GaBe₃Mn₂ (space group R3̄m) by LDA → cell volume (hexagonal axes, 18 atoms) 167.0 Å³
MoVZr₂ (space group Fm3̄m) by MACE-MPA-0 (machine-learned potential) (remark: not the ground state) → cell volume (16 atoms) 298.6 Å³
ordered Cd₀.₅Zn₀.₅S (space group R3m) by PBEsol → cell volume (hexagonal axes) 262.2 Å³, number of atoms in the cell 12, volume per atom 21.85 Å³
Bi₂SnMg (space group I4̄2d) by r²SCAN+rVV10 → cell volume (Z = 4) 593.9 Å³